First-principles data

- orthorhombic SnTiSb [Fddd, orthorhombic]: r²SCAN width of the photon-energy range with indefinite permittivity 0.00 eV, C* (CIE L*C*h) 2, CIELAB lightness 78, a* (redness/greenness) 0.00, b* 2, lowest principal plasma energy 2.78 eV
- rhombohedral Sb₃Se₄ [R3̄m, rhombohedral]: r²SCAN width of the photon-energy range with indefinite permittivity 0.00 eV, C* (CIE L*C*h) 5, CIELAB lightness 86, a* (redness/greenness) -4, b* 2, lowest principal plasma energy 2.75 eV
- Ni2BiS [P4/nmm]: r²SCAN width of the photon-energy range with indefinite permittivity 0.00 eV, C* (CIE L*C*h) 5, CIELAB lightness 82.8, a* (redness/greenness) -1, b* 5, lowest principal plasma energy 3.64 eV